DFT results

Compound  Symmetry  Functional  Result
Sr2Pd3Si  R-3m  r2SCAN  electrons per atom (filled shells, Pd 4d) 9.5; band centre from the Fermi level (filled shells, Pd 4d) -3.37 eV; electrons per atom (filled shells, Si 3p) 3.4; band centre from the Fermi level (filled shells, Si 3p) -3.03 eV
Y2MgZn7  P-4m2  r2SCAN  electrons per atom (filled shells, Y 4d) 2.7; band centre from the Fermi level (filled shells, Y 4d) -1.83 eV; electrons per atom (filled shells, Zn 3d) 10; band centre from the Fermi level (filled shells, Zn 3d) -7.41 eV
La2Zn4InAl3  P-4m2  r2SCAN  electrons per atom (filled shells, La 5d) 2.5; band centre from the Fermi level (filled shells, La 5d) -2.03 eV; electrons per atom (filled shells, La 4f) 0.1; band centre from the Fermi level (filled shells, La 4f) -1.52 eV; electrons per atom (filled shells, Zn 3d) 9.9; band centre from the Fermi level (filled shells, Zn 3d) -7.54 eV
CrIrPt2  P4/mmm  r2SCAN  electrons per atom (filled shells, Cr 3d) 4.9; band centre from the Fermi level (filled shells, Cr 3d) -2.30 eV; electrons per atom (filled shells, Ir 5d) 8.0; band centre from the Fermi level (filled shells, Ir 5d) -3.17 eV; electrons per atom (filled shells, Pt 5d) 8.8; band centre from the Fermi level (filled shells, Pt 5d) -4.13 eV
V13Pd3  Amm2  r2SCAN  electrons per atom (filled shells, V 3d) 4.0; band centre from the Fermi level (filled shells, V 3d) -1.60 eV; electrons per atom (filled shells, Pd 4d) 9.1; band centre from the Fermi level (filled shells, Pd 4d) -4.18 eV
Ba2RhOF6  Cc  r2SCAN  electrons per atom (filled shells, Ba 5p) 5.9; band centre from the valence band top (filled shells, Ba 5p) -10.50 eV; electrons per atom (filled shells, Rh 4d) 6.8; band centre from the valence band top (filled shells, Rh 4d) -3.20 eV; electrons per atom (filled shells, O 2p) 4.8; band centre from the valence band top (filled shells, O 2p) -3.58 eV
PbNb2F11  Ibam  r2SCAN  electrons per atom (filled shells, Pb 6s) 1.9; band centre from the Fermi level (filled shells, Pb 6s) -7.46 eV; electrons per atom (filled shells, Pb 6p) 0.5; band centre from the Fermi level (filled shells, Pb 6p) -7.78 eV; electrons per atom (filled shells, Nb 4d) 2.3; band centre from the Fermi level (filled shells, Nb 4d) -7.37 eV
La2Fe5Co12  R-3m  r2SCAN  electrons per atom (filled shells, La 5d) 2.6; band centre from the Fermi level (filled shells, La 5d) -2.63 eV; electrons per atom (filled shells, La 4f) 0.2; band centre from the Fermi level (filled shells, La 4f) -1.86 eV; electrons per atom (filled shells, Fe 3d) 6.7; band centre from the Fermi level (filled shells, Fe 3d) -2.90 eV